DFT results

DFT (r2SCAN) gives PtIrCa2Ge4 [#38] a (ρλ)_max (worst transport axis) of 21.1 ×10⁻¹⁶ Ω m².

DFT (r2SCAN) predicts that ZnIrY [#63] has a (ρλ)_max (worst transport axis) of 26.8 ×10⁻¹⁶ Ω m².

DFT (r2SCAN) gives PdIr3Ca2As4 [#115] a (ρλ)_max (worst transport axis) of 54.8 ×10⁻¹⁶ Ω m².

DFT (r2SCAN) predicts that Fe3TaB2 [#191] has a (ρλ)_max (worst transport axis) of 17.2 ×10⁻¹⁶ Ω m².

DFT (r2SCAN) predicts that SnIn3Nb12 [#47] has a (ρλ)_max (worst transport axis) of 11.7 ×10⁻¹⁶ Ω m² and a current spin polarization of -3 %.

DFT (r2SCAN) predicts that Ni4MoV [#12] has a (ρλ)_max (worst transport axis) of 18.4 ×10⁻¹⁶ Ω m².

DFT (r2SCAN) predicts that Ni2Ru [C2/m] has a (ρλ)_max (worst transport axis) of 10.0 ×10⁻¹⁶ Ω m² and a current spin polarization of -4 %.

r2SCAN+rVV10 predicts that Ta10SeS3 [P4mm] has a (ρλ)_max (worst transport axis) of 52.4 ×10⁻¹⁶ Ω m².

DFT (r2SCAN) predicts that GaPd2La [#62] has a (ρλ)_max (worst transport axis) of 28.4 ×10⁻¹⁶ Ω m².

DFT (r2SCAN) predicts that Ti5Si2P [I4/mcm] has a (ρλ)_max (worst transport axis) of 18.7 ×10⁻¹⁶ Ω m².

r2SCAN+rVV10 predicts that Ag5SrTe4 [#71] has a (ρλ)_max (worst transport axis) of 66.3 ×10⁻¹⁶ Ω m².

DFT (r2SCAN) gives Ir2NbMg [#123] a (ρλ)_max (worst transport axis) of 8.60 ×10⁻¹⁶ Ω m².

DFT (r2SCAN) predicts that Zn6Zr2Ca [#191] has a (ρλ)_max (worst transport axis) of 34.2 ×10⁻¹⁶ Ω m².

DFT (r2SCAN) gives Pd5Sn7 [I4mm] a (ρλ)_max (worst transport axis) of 26.6 ×10⁻¹⁶ Ω m².

DFT (r2SCAN) predicts that In3ZnBa2 [#8] has a (ρλ)_max (worst transport axis) of 35.7 ×10⁻¹⁶ Ω m².

DFT (r2SCAN) gives NiMn3Mo2 [#194] a (ρλ)_max (worst transport axis) of 28.1 ×10⁻¹⁶ Ω m².

DFT (r2SCAN) predicts that CuTiHf4 [#123] has a (ρλ)_max (worst transport axis) of 21.0 ×10⁻¹⁶ Ω m².

DFT (r2SCAN) predicts that Gd3N2S [P-3m1] has a (ρλ)_max (worst transport axis) of 103 ×10⁻¹⁶ Ω m² and a current spin polarization of 12 %.

DFT (r2SCAN) gives Pt6Ba2GeSb [#166] a (ρλ)_max (worst transport axis) of 53.6 ×10⁻¹⁶ Ω m².

DFT (r2SCAN) predicts that Zn3MgSr2Ge4 [#115] has a (ρλ)_max (worst transport axis) of 143 ×10⁻¹⁶ Ω m².

DFT (r2SCAN) predicts that Al4IrSr [#51] has a (ρλ)_max (worst transport axis) of 30.9 ×10⁻¹⁶ Ω m².

DFT (r2SCAN) gives InAu2Sc3 [#164] a (ρλ)_max (worst transport axis) of 29.5 ×10⁻¹⁶ Ω m².

DFT (r2SCAN) gives SnPd4Ge3 [#6] a (ρλ)_max (worst transport axis) of 22.1 ×10⁻¹⁶ Ω m².

DFT (r2SCAN) predicts that Sn4AgRh3La2 [#115] has a (ρλ)_max (worst transport axis) of 27.8 ×10⁻¹⁶ Ω m².